First-principles data

Calculations on TiHf2B6 (P6/mmm) (on the lattice of ScHf2B6) with PBEsol yield a resistivity from phonons at 300 K (in the basal plane) of 6.272 μΩ cm, a resistivity from phonons at 300 K (along c) of 7.752 μΩ cm, an electron-phonon coupling constant λ of 0.124 and an electrons' mean free path at 300 K of 36.28 nm.